CaZn2 in P6_3/mmc, No. 194 was studied in r2SCAN meta-GGA, where its resistivity rise at 300 K equals 0.35 % per K, its resistivity at 77 K equals 4.3 μΩ cm, its resistivity of 8nm wire along best of three axes at 300 K equals 33 μΩ cm, its current weighted mean free path at 300 K equals 6.9 nm, its Drude lifetime at 300 K equals 9.5 fs and its electronic thermal conductivity by Wiedemann Franz at 300 K equals 31 W/(m K). Ag2Au3 in I4/mmm was studied in r2SCAN meta-GGA, where its resistivity rise at 300 K equals 0.34 % per K, its resistivity at 77 K equals 0.66 μΩ cm, its resistivity of 8nm wire along best of three axes at 300 K equals 11 μΩ cm, its current weighted mean free path at 300 K equals 32 nm, its Drude lifetime at 300 K equals 22 fs and its electronic thermal conductivity by Wiedemann Franz at 300 K equals 240 W/(m K).